Calculated properties

non-crystalline Ge$_{20}$P$_{10}$Se$_{70}$ (at.%)
functional: r²SCAN+rVV10
remark: a learned potential made the glass
electronic contribution to the dielectric constant: 6.66
static relative permittivity: 9.74

non-crystalline (SiO$_{2}$)$_{0.823}$(TiO$_{2}$)$_{0.135}$(Al$_{2}$O$_{3}$)$_{0.042}$
functional: r²SCAN+rVV10
remark: a learned potential made the glass
electronic contribution to the dielectric constant: 2.34
static relative permittivity: 4.45

non-crystalline (Al$_{2}$O$_{3}$)$_{0.389}$(HfO$_{2}$)$_{0.542}$(TiO$_{2}$)$_{0.069}$
functional: r²SCAN+rVV10
remark: a learned potential made the glass
electronic contribution to the dielectric constant: 3.62
static relative permittivity: 13.5

amorphous Ti52Si30La18 oxide
functional: r²SCAN+rVV10
remark: a learned potential made the glass
electronic contribution to the dielectric constant: 4.00
static relative permittivity: 17.8

non-crystalline (ZrO$_{2}$)$_{0.54}$(SiO$_{2}$)$_{0.35}$(HfO$_{2}$)$_{0.11}$
functional: r²SCAN+rVV10
remark: a learned potential made the glass
electronic contribution to the dielectric constant: 3.79
static relative permittivity: 16.8

non-crystalline (HfO$_{2}$)$_{0.57}$(MgO)$_{0.43}$
functional: r²SCAN+rVV10
remark: a learned potential made the glass
electronic contribution to the dielectric constant: 3.84
static relative permittivity: 17.3

non-crystalline (HfO$_{2}$)$_{0.726}$(Sc$_{2}$O$_{3}$)$_{0.274}$
functional: r²SCAN+rVV10
remark: a learned potential made the glass
electronic contribution to the dielectric constant: 4.43
static relative permittivity: 20.9

amorphous Ge29Sb12Se37S22
functional: r²SCAN+rVV10
remark: a learned potential made the glass
electronic contribution to the dielectric constant: 8.22
static relative permittivity: 16.5